DFT results

When SnIrS3 (space group P21/m) is calculated with r²SCAN+rVV10, the ε2^inter(0.5 eV) is 5.3, the ε2^inter(0.75 eV) is 6.0, the ε2^inter(1 eV) is 7.0, the ε2^inter(1.25 eV) is 10, the ε2^inter(1.5 eV) is 9.7 and the ε2^inter(2 eV) is 15.
We ran DFT-r2SCAN on ordered Zr₀.₅Ti₀.₅S₂ (space group P3̄m1, #164) and found that its Eg (r2SCAN, no SOC) is 0.55 eV.
When the (10-1) surface of α-SnF2 (space group C2/c) (ending in F over F) is calculated with DFT-r2SCAN, the surface relaxation Δz of the outer F atoms (relative to the slab center, outward positive) is -1.32 Å.
We ran DFT-r2SCAN on Ba₃Au₉Sn₂ (space group Immm, #71) and found that its mean Ba Bader volume is 24.8 Å3, its mean Au Bader volume is 25.1 Å3 and its mean Sn Bader volume is 22.2 Å3.
When boron-vacancy-assisted migration of boron-site calcium in zincblende BN (space group F4̄3m, #216) (4- charge state) is calculated with DFT-r2SCAN, the migration barrier for 3D percolation is 4.05 eV.
When SnGeSe₃ (space group P3̄1m, #162) is calculated with r²SCAN+rVV10, the reflectance at a wavelength of 450 nm is 35 %, the reflectance at a wavelength of 550 nm is 35 %, the reflectance at a wavelength of 633 nm is 35 % and the reflectance at a wavelength of 650 nm is 34 %.
We ran DFT-r2SCAN on Ba₂Au₃GaSn₄ (space group P4̄m2, #115) and found that its electric field gradient Vzz at Ba is 4.03 ×10²¹ V/m², its ηQ(Ba) is 0.92, its Ba quadrupolar coupling constant CQ (absolute value) is 23.0 MHz, its highest pure quadrupole resonance frequency of barium is 13.0 MHz, its electric field gradient Vzz at Ga is -5.79 ×10²¹ V/m² and its ηQ(Ga) is 0.00.
When LiCoO₂ (0001) covered by Nb₅Ge₃ (101) is calculated with r²SCAN+rVV10 with HSE06 band edges (remark: this method failed a lab check: a barrier's change between two metals on one substrate), the n-type SBH is 0.91 eV and the p-type SBH is 3.34 eV.
When V₆O₇F₅ (space group Pm, #6) is calculated with DFT-HSE06, the calculated band gap is 0.37 eV.
We ran r²SCAN+rVV10 on GeNb₂Te₄ (space group P2₁/c, #14) and found that its 4s-projected electron count per Ge site in the occupied bands is 1.5, its centre of gravity of the occupied Ge 4s states with respect to the top of the valence band is -9.10 eV, its 4p-projected electron count per Ge site in the occupied bands is 2.6, its 4d-projected electron count per Nb site in the occupied bands is 4.4, its centre of gravity of the occupied Nb 4d states with respect to the top of the valence band is -2.65 eV and its 5s-projected electron count per Te site in the occupied bands is 1.8.
When hole carriers in BaMg₄Ge₃ (space group P4/mmm, #123) is calculated with HSE06 + spin-orbit coupling, the absolute Seebeck coefficient S(T = 600 K) at doping level N = 1e+18 cm⁻³ is 37 μV/K, the absolute Seebeck coefficient S(T = 600 K) at doping level N = 1e+19 cm⁻³ is 41 μV/K, the absolute Seebeck coefficient S(T = 600 K) at doping level N = 1e+20 cm⁻³ is 69 μV/K and the absolute Seebeck coefficient S(T = 600 K) at doping level N = 1e+21 cm⁻³ is 85 μV/K.
We ran r²SCAN+rVV10 on Sn₃As₄ (space group P4̄3m, #215) and found that its 5s-projected electron count per Sn site in the occupied bands is 1.3, its centre of gravity of the occupied Sn 5s states with respect to the top of the valence band is -7.50 eV, its 5p-projected electron count per Sn site in the occupied bands is 2.3, its 4s-projected electron count per As site in the occupied bands is 1.7, its centre of gravity of the occupied As 4s states with respect to the top of the valence band is -10.17 eV and its 4p-projected electron count per As site in the occupied bands is 3.5.
We ran DFT-r2SCAN on a random alloy of Y0.5Gd1.5O3 (space group Ia-3) and found that its ΔH_mix is 1.5 meV atom⁻¹, its regular-solution interaction parameter is 0.019 eV per shared site, its net spin magnetization is 0.00 μB/atom, its ρ is 7.02 g/cc and its relative volume deviation from Vegard's law is 0.0 %.
When Dy₂NiPtO₆ (space group P2₁/c, #14) is calculated with r²SCAN+U, the E_form is -2.53 eV per atom.
We ran DFT-r2SCAN on K₂NaPO₄ (space group I4̄, #82) and found that its electric field gradient Vzz at O is 8.15 ×10²¹ V/m², its ηQ(O) is 0.23, its O quadrupolar coupling constant CQ (absolute value) is 5.04 MHz and its highest pure quadrupole resonance frequency of oxygen is 1.50 MHz.
We ran DFT-r2SCAN on TiMnCo (space group Imma, #74) and found that its log-log slope of magnetic moment versus volume is 1.33 and its bulk modulus is 128 GPa.